DFT results

CdCu₂S₂Se₂Si (#31)
functional: r2SCAN+rVV10
conventional cell volume (16 atoms): 327.0 Å³
volume per atom: 20.44 Å³

TaNbP2 (Pmm2)
functional: rev-vdW-DF2
conventional cell volume: 63.90 Å³
number of formula units Z: 1

Mn₃S₄ (#2)
functional: r2SCAN
conventional cell volume: 128.0 Å³
number of atoms in the cell: 7
volume per atom: 18.29 Å³

O₁₆PdZn₇ (#148)
functional: r2SCAN
conventional cell volume (hexagonal axes): 709.2 Å³
number of atoms in the cell: 72
volume per atom: 9.850 Å³

AlAuSe₂ (#166)
functional: HSE06
conventional cell volume (hexagonal axes, 12 atoms): 275.9 Å³

BeF₄Sn (#31)
functional: r2SCAN
conventional cell volume (12 atoms): 174.6 Å³
volume per atom: 14.55 Å³

wurtzite MgO (P63mc)
functional: rigid-ion Morse (force field)
conventional cell volume (4 atoms): 48.24 Å³

AuF₄Li (#12)
functional: HSE06
conventional cell volume: 161.8 Å³
number of atoms in the cell: 12

BaO (P42/mnm)
functional: r2SCAN
conventional cell volume: 216.5 Å³
number of formula units Z: 4
volume per atom: 27.06 Å³

Pt2In3 (P-3m1)
functional: r2SCAN
conventional cell volume: 101.0 Å³
number of formula units Z: 1

LiAlSi2N4 (Pc)
functional: r2SCAN
conventional cell volume: 155.0 Å³
number of formula units Z: 2

SrSb2SeF (I4/mmm)
functional: r2SCAN+rVV10
conventional cell volume: 502.4 Å³
number of formula units Z: 4

NiRh₃Zn₆ (#11)
functional: r2SCAN
conventional cell volume: 261.0 Å³
number of atoms in the cell: 20

CoCu (#164)
functional: MACE-MPA-0 (machine-learned potential)
conventional cell volume (Z = 2): 45.64 Å³

CoPd₃ (#15)
functional: EAM (force field)
conventional cell volume (16 atoms): 223.5 Å³

Mg₃S₂SeTe₃Zn₃ (#8)
functional: r2SCAN
conventional cell volume: 633.3 Å³
number of formula units Z: 2

Ge₃Ti₂Zn (#38)
functional: PBEsol
conventional cell volume: 184.0 Å³
number of formula units Z: 2
volume per atom: 15.34 Å³

Y15SnSi16 (Cmm2)
functional: r2SCAN
conventional cell volume: 1391 Å³
number of atoms in the cell: 64

AsBa₂BiCu₂ (#59)
functional: r2SCAN
conventional cell volume (12 atoms): 335.5 Å³

GeO₃Ti (#148)
functional: r2SCAN+U
conventional cell volume (hexagonal axes, 30 atoms): 436.8 Å³

Al₉N₂Y₃ (#164)
functional: HSEsol
conventional cell volume: 254.1 Å³
number of atoms in the cell: 14

NaAuBr2 (R-3m)
functional: PBEsol
conventional cell volume (hexagonal axes): 292.6 Å³
number of formula units Z: 3

Cd₇S₅Se₂ (#160)
functional: PBEsol
conventional cell volume (hexagonal axes, 42 atoms): 1077 Å³
volume per atom: 25.64 Å³

MnO₃Sr (#221)
functional: RPBE
remark: not the ground state
conventional cell volume: 58.82 Å³
number of formula units Z: 1